Within r²SCAN with HSE06 band edges, Er on the Ca site (Er_{Ca}) in ordered CaHf₀.₅Zr₀.₅O₃ (space group P2₁/c, #14) (remark: further charges may be stable) is found to have a zero phonon line (hole capture at charge 0) of 5.50 eV, a relaxation energy (hole capture at charge 0) of 0.87 eV, a mean phonon energy (hole capture at charge 0) of 79 meV, a lower bound on the Huang Rhys factor (hole capture at charge 0) of 11.0, a classical barrier to nonradiative capture (hole capture at charge 0) of 6.20 eV and an emission peak if radiative (hole capture at charge 0) of 4.64 eV.

A missing Se atom (V_{Se}) in ordered CdTe₀.₅Se₀.₅ (space group P4̄m2, #115) was studied in r²SCAN+rVV10 with HSE06 band edges (remark: further charges may be stable), where its zero phonon line (electron capture at charge +1) equals 0.98 eV, its mean phonon energy (electron capture at charge +1) equals 11 meV and its classical barrier to nonradiative capture (electron capture at charge +1) equals 0.02 eV.

Within DD-RSH-CAM, Ba on Si's site in α-Si3N4 (space group P31c) (site 6c at 0.08 0.51 0) is found to have a zero phonon line (electron capture at charge -1) of 3.60 eV, a relaxation energy (electron capture at charge -1) of 1.06 eV, a mean phonon energy (electron capture at charge -1) of 89 meV, a lower bound on the Huang Rhys factor (electron capture at charge -1) of 11.9, a classical barrier to nonradiative capture (electron capture at charge -1) of 1.51 eV and an emission peak if radiative (electron capture at charge -1) of 2.54 eV.

Within r²SCAN+rVV10 with HSE06 band edges, Ni on the As site (Ni_{As}) in monoclinic As₂Te₃ (crystallographic site 4i, (x, y, z) = (0.29, 0, 0.86)) is found to have a zero phonon line (hole capture at charge -1) of 0.42 eV, a relaxation energy (hole capture at charge -1) of 0.24 eV, a mean phonon energy (hole capture at charge -1) of 9 meV, a lower bound on the Huang Rhys factor (hole capture at charge -1) of 25.5 and a classical barrier to nonradiative capture (hole capture at charge -1) of 0.03 eV.

Within r²SCAN+rVV10 with HSE06 band edges, N on the Se site (N_{Se}) in Ba₂BiInSe₅ (space group Cmc2₁, #36) (crystallographic site 4a located at 0, 0.04, 0.63) (remark: further charges may be stable) is found to have a zero phonon line (electron capture at charge 0) of 1.46 eV, a relaxation energy (electron capture at charge 0) of 0.40 eV, a mean phonon energy (electron capture at charge 0) of 19 meV, a lower bound on the Huang Rhys factor (electron capture at charge 0) of 20.5, a classical barrier to nonradiative capture (electron capture at charge 0) of 0.71 eV and an emission peak if radiative (electron capture at charge 0) of 1.06 eV.

Within r²SCAN with HSE06 band edges, Pb on Ba's site in BaPbF6 (space group R-3) (remark: further charges may be stable) is found to have a zero phonon line (electron capture at charge +2) of 3.50 eV, a relaxation energy (electron capture at charge +2) of 1.72 eV, a mean phonon energy (electron capture at charge +2) of 37 meV, a lower bound on the Huang Rhys factor (electron capture at charge +2) of 46.4, a classical barrier to nonradiative capture (electron capture at charge +2) of 0.46 eV and an emission peak if radiative (electron capture at charge +2) of 1.77 eV.

Within r²SCAN with HSE06 band edges, a missing Si atom (V_{Si}) in chalcopyrite MgSiP₂ (space group I4̄2d, #122) is found to have a zero phonon line (electron capture at charge +1) of 1.02 eV, a relaxation energy (electron capture at charge +1) of 0.63 eV, a mean phonon energy (electron capture at charge +1) of 26 meV, a lower bound on the Huang Rhys factor (electron capture at charge +1) of 24.0 and a classical barrier to nonradiative capture (electron capture at charge +1) of 0.06 eV.

C on N's site in Ga3AlN4 (space group Pm) (site 1a at 0.88 0 0.67) was studied in r²SCAN with HSE06 band edges, where its zero phonon line (electron capture at charge 0) equals 2.47 eV, its relaxation energy (electron capture at charge 0) equals 0.36 eV, its mean phonon energy (electron capture at charge 0) equals 65 meV, its lower bound on the Huang Rhys factor (electron capture at charge 0) equals 5.5 and its emission peak if radiative (electron capture at charge 0) equals 2.12 eV.

Within r²SCAN with HSE06 band edges, interstitial O (Oᵢ) in orthorhombic LaScO₃ (space group Pnma, #62) is found to have a zero phonon line (electron capture at charge 0) of 3.15 eV and a relaxation energy (electron capture at charge 0) of 2.99 eV.

A Se-on-Hg antisite (Se_{Hg}) in ordered Mg₀.₅Hg₀.₅Se (space group P3m1, #156) was studied in r²SCAN+rVV10 with HSE06 band edges (remark: further charges may be stable), where its zero phonon line (electron capture at charge +1) equals 0.67 eV, its relaxation energy (electron capture at charge +1) equals 0.46 eV, its mean phonon energy (electron capture at charge +1) equals 20 meV, its lower bound on the Huang Rhys factor (electron capture at charge +1) equals 23.0 and its classical barrier to nonradiative capture (electron capture at charge +1) equals 0.02 eV.

O on the I site (O_{I}) in Tc₃Se₄I (space group P2₁/c, #14) was studied in r²SCAN+rVV10 with HSE06 band edges, where its zero phonon line (electron capture at charge 0) equals 0.81 eV, its relaxation energy (electron capture at charge 0) equals 0.04 eV, its emission peak if radiative (electron capture at charge 0) equals 0.77 eV and its emission width at 300 K (electron capture at charge 0) equals 0.10 eV.

Li on the Hg site (Li_{Hg}) in cinnabar (HgS) was studied in r²SCAN+rVV10 with HSE06 band edges (remark: further charges may be stable), where its zero phonon line (electron capture at charge 0) equals 1.80 eV and its mean phonon energy (electron capture at charge 0) equals 7 meV.

Within DFT-HSE06, Nb on Hf's site in Hf3ZrO8 (space group I-42m) (site 2a at 0 0 0) is found to have a zero phonon line (hole capture at charge 0) of 3.89 eV, a relaxation energy (hole capture at charge 0) of 1.12 eV, a mean phonon energy (hole capture at charge 0) of 70 meV, a lower bound on the Huang Rhys factor (hole capture at charge 0) of 16.0, a classical barrier to nonradiative capture (hole capture at charge 0) of 1.73 eV and an emission peak if radiative (hole capture at charge 0) of 2.78 eV.

H at an interstitial site (Hᵢ) in Cs₂UO₂(P₂O₇) (space group Pmmn, #59) was studied in r²SCAN with HSE06 band edges, where its zero phonon line (hole capture at charge 0) equals 2.95 eV, its relaxation energy (hole capture at charge 0) equals 0.54 eV, its mean phonon energy (hole capture at charge 0) equals 106 meV, its classical barrier to nonradiative capture (hole capture at charge 0) equals 2.72 eV, its emission peak if radiative (hole capture at charge 0) equals 2.41 eV and its emission width at 300 K (hole capture at charge 0) equals 0.57 eV.

O vacancy in A-type Y2O3 (space group P-3m1) (site 1a at 0 0 0) was studied in r²SCAN with HSE06 band edges (remark: further charges may be stable), where its zero phonon line (hole capture at charge 0) equals 3.77 eV, its relaxation energy (hole capture at charge 0) equals 0.74 eV, its mean phonon energy (hole capture at charge 0) equals 53 meV, its lower bound on the Huang Rhys factor (hole capture at charge 0) equals 13.9, its classical barrier to nonradiative capture (hole capture at charge 0) equals 3.11 eV and its emission peak if radiative (hole capture at charge 0) equals 3.03 eV.

Ca on Pd's site in Ca2PdO4 (space group Pbam) was studied in r²SCAN with HSE06 band edges (remark: further charges may be stable), where its zero phonon line (electron capture at charge -1) equals 1.68 eV, its relaxation energy (electron capture at charge -1) equals 0.38 eV, its mean phonon energy (electron capture at charge -1) equals 61 meV, its lower bound on the Huang Rhys factor (electron capture at charge -1) equals 6.2, its classical barrier to nonradiative capture (electron capture at charge -1) equals 1.10 eV and its emission peak if radiative (electron capture at charge -1) equals 1.29 eV.